DFT results

DFT-LDA predicts that rock-salt NaCl (space group Fm-3m) has a total magnetic moment of 0.00 μB/formula unit. r²SCAN+rVV10 predicts that Sb2BrClF4 (space group #6) has a total spin moment per formula unit of 0.00 μB. HSE predicts that RbInH (space group #166) has a magnetic moment per formula unit of 0.00 μB. r²SCAN predicts that CsBi3F10 (space group Fm-3m) has a total magnetic moment of 0.00 μB/formula unit. r²SCAN predicts that CuP2Se (space group #61) has a total spin moment of 0.00 μB/formula unit. r²SCAN+rVV10 gives BaMg2Sb2 (space group #164) a net moment per formula unit of 0.00 μB. WC predicts that ScFeO3 (space group R-3) has a M_tot per f.u. of 0.00 μ_B. r²SCAN predicts that V8O15 (space group #12) has a magnetic moment of 10.00 μB/formula unit. GGA-PBE gives full-Heusler Co2VSn a net moment of 3.0 μB/formula unit. r²SCAN predicts that SrRhH3 (space group #221) has a magnetic moment of 0.00 μB per formula unit. PBEsol+SOC gives TbSF (space group #129) (remark: other calculations of this phase find no net moment) a magnetic moment per formula unit of 5.94 μB. r²SCAN predicts that Y2Ni3Si6 (space group #164) has a magnetic moment of 0.00 μB per formula unit. rev-vdW-DF2 gives Y2PBr2 (space group #164) a net magnetic moment of 0.00 μB per formula unit. r²SCAN predicts that Ti7O6N2 (space group #225) has a net moment of 0.00 μB/formula unit. r²SCAN predicts that MgSe (space group #65) has a net magnetic moment of 0.00 μB/formula unit. r²SCAN+rVV10 predicts that Sr2CaF6 (space group Immm) has a total magnetic moment of 0.00 μB/formula unit. PW91 gives IrNi2Au (space group Pmmm) (remark: doubtful; another spin order may be lower) a net moment of 0.89 μB/formula unit. r²SCAN+rVV10 predicts that Ag2HfGeO5 (space group Pna21) has a total magnetic moment of 0.00 μB/formula unit. r²SCAN gives Li2ThTeO6 (space group #84) a total magnetic moment per formula unit of 0.00 μB. r²SCANh gives scheelite-type BaWO4 (space group I41/a) a total moment μ_tot of 0.00 μB per formula unit. r²SCAN+rVV10 predicts that LiSbS (space group P4/nmm) has a magnetic moment of 0.00 μB per formula unit. LDA (VWN) predicts that VBiO3 (space group #221) (remark: not the ground state) has a total spin moment of 0.00 μB/formula unit. r²SCAN gives Zr7Sn15TcSbO48 (space group P1) a net magnetic moment of 4.00 μB/formula unit. r²SCAN predicts that Na2O (space group #225) has a magnetic moment of 0.00 μB per formula unit. r²SCAN+rVV10 predicts that Hg5In2S8 (space group I-4m2) has a total magnetic moment of 0.00 μB per formula unit. GGA-PBE gives Ca2ReN3 (space group #36) a magnetic moment of 0.00 μB per formula unit. r²SCAN gives Y2CuSnSb4 (space group #121) a total magnetic moment per formula unit of 0.00 μB. r²SCAN gives HfTcSb (space group #216) a total moment μ_tot of 0.00 μB per formula unit. r²SCAN predicts that KCu2H3O2(SO4)2 (space group #12) has a total magnetic moment of 0.00 μB/formula unit. GAM predicts that V3Al (space group Pm-3n) (remark: other calculations of this phase find no net moment) has a net magnetic moment of 1.77 μB/formula unit. r²SCAN gives Zr4AlN2 (space group #194) (remark: the magnetic order is undecided) a net moment of 0.62 μB/formula unit. r²SCAN predicts that CaLaMgTaO6 (space group #4) has a total spin moment per formula unit of 0.00 μB.